DFT results

crystal & space group & system & functional & CO adsorption energy (HSE06+D4) [eV] \\
\hline
orthorhombic barium palladium titanium oxide (Ba4Pd2TiO8) & Immm & (001) slab, slab: large & the study of adsorption in HSE06+D4 (starting from r²SCAN's structures) & -0.58 \\